Computed values

Formula	Symmetry	Method	Remark	Result
yttrium oxytungstate	P212121	DFT-HSE06	-	unit cell volume 466.2 Å³; number of formula units Z 4
elemental silicon-I	-	MACE-MPA-0 (machine-learned potential)	-	unit cell volume (8 atoms) 163.4 Å³; volume per atom 20.43 Å³
dicesium cerium hexachloride	Fm-3m	DFT-r2SCAN	-	cell volume (36 atoms) 1228 Å³
Al4 As3 P1	P-4m2	GFN1-xTB (tight binding)	-	unit-cell volume 172.5 Å³; number of formula units Z 1
Ba4 Ga1 Nb1 O8	P21/c	DFT-r2SCAN	-	unit cell volume (56 atoms) 940.2 Å³
Cu2InGaO4	P-6m2	MACE-MPA-0 (machine-learned potential)	-	volume of the unit cell 207.2 Å³; number of formula units Z 2
Nb1 P2 Ta1	P-6m2	DFT-PBE	-	volume of the unit cell 64.77 Å³; number of formula units Z 1
Cr6 O1	P-31m	DFT-HSE06	-	cell volume V 73.71 Å³; number of formula units Z 1
Cd1 Hf1 Mg1 O4	Imma	DFT-r2SCAN	-	volume of the conventional unit cell 357.8 Å³; number of formula units Z 4
CrI3	C2/m	r2SCAN+U+rVV10	-	cell volume 552.2 Å³; number of formula units Z 4
magnesium boronitride	P63/m	PET-OMat-S (machine-learned potential)	-	unit cell volume 144.8 Å³; number of formula units Z 2
In2Ga2P3As	R3m	DFT-PBEsol	-	volume of the conventional unit cell (hexagonal axes, 24 atoms) 560.7 Å³
Cd4 S2 Se1 Te1	P1	DFT-PBEsol	-	volume of the unit cell (16 atoms) 444.8 Å³
Al1 F6 Ni1	R-3	r2SCAN+U	-	unit cell volume (hexagonal axes, 24 atoms) 261.8 Å³; volume per atom 10.91 Å³
Ge2 Ni3 Sc1	P63/mmc	DFT-r2SCAN	-	cell volume (Z = 2) 166.1 Å³
Cd1 Fe15 Ge7 O32 Ti1	Cm	r2SCAN+U	-	volume of the conventional unit cell (112 atoms) 1225 Å³
SrRu2Ge2	I4/mmm	MACE-MPA-0 (machine-learned potential)	-	volume of the conventional unit cell (10 atoms) 201.1 Å³
Co1 O1 S1 Sr1	Cmcm	MACE-MPA-0 (machine-learned potential)	not the ground state	volume of the unit cell (Z = 4) 283.7 Å³
SrAl2ZrO6	P4/mmm	PW91	-	unit cell volume (10 atoms) 103.1 Å³; volume per atom 10.31 Å³
C1 Cr6 Cu2 N1	Fm-3m	DFT-PBE	-	conventional cell volume 439.2 Å³; number of atoms in the cell 40
ScMoO4	C2/m	DFT-r2SCAN	-	unit cell volume (Z = 4) 275.3 Å³; volume per atom 11.47 Å³
Ba1 Be2 N2	I4/mcm	LAK	-	volume of the unit cell (20 atoms) 274.6 Å³
β-GaAlO3	C2/m	DFT-PBE	-	unit cell volume (20 atoms) 207.9 Å³
L10 CoPt	-	DFT-PBEsol	-	cell volume 25.84 Å³; number of atoms in the cell 2